Simulation summary

r²SCAN + SOC predicts that hole-type charge carriers in ordered Hg₀.₅Zn₀.₅Se₀.₅S₀.₅ (R3m, #160) (remark: The undoped crystal's own electrons and holes change the coefficient by 10 μV/K or more up to 10¹⁸ per cm³ at 600 K and up to 10¹⁹ at 900 K, and the second set's often at heavier doping and lower temperature too. Those values hang on the gap, and on giving electrons and holes the same relaxation time. r2SCAN usually makes a gap too narrow. HSE06 gives these bands a gap of 1.18 eV) has a Seebeck coefficient α for a doping density of 1e+18/cm³ at 900 K of 33 uV/K, a Seebeck coefficient α for a doping density of 1e+19/cm³ at 900 K of 482 uV/K, a Seebeck coefficient α for a doping density of 1e+20/cm³ at 900 K of 311 uV/K and a Seebeck coefficient α for a doping density of 1e+21/cm³ at 900 K of 142 uV/K.
HSE06 + SOC gives electron carriers in Sr₃Ga₃Ge₂TaO₁₄ (P321, #150) a Seebeck coefficient α for a doping density of 1e+18/cm³ at 900 K of -539 uV/K, a Seebeck coefficient α for a doping density of 1e+19/cm³ at 900 K of -342 uV/K and a Seebeck coefficient α for a doping density of 1e+20/cm³ at 900 K of -160 uV/K.
HSE06 + SOC gives hole-type charge carriers in ordered Mg₀.₂Cd₀.₈Te (I-4m2, #119) a Seebeck coefficient α for a doping density of 1e+18/cm³ at 900 K of 622 uV/K, a Seebeck coefficient α for a doping density of 1e+19/cm³ at 900 K of 425 uV/K, a Seebeck coefficient α for a doping density of 1e+20/cm³ at 900 K of 234 uV/K and a Seebeck coefficient α for a doping density of 1e+21/cm³ at 900 K of 86 uV/K.
HSE06 + SOC predicts that hole-type charge carriers in ordered Hg₀.₅Zn₀.₅Se (I-42d, #122) has a Seebeck coefficient α for a doping density of 1e+18/cm³ at 900 K of 624 uV/K, a Seebeck coefficient α for a doping density of 1e+19/cm³ at 900 K of 459 uV/K, a Seebeck coefficient α for a doping density of 1e+20/cm³ at 900 K of 269 uV/K and a Seebeck coefficient α for a doping density of 1e+21/cm³ at 900 K of 122 uV/K.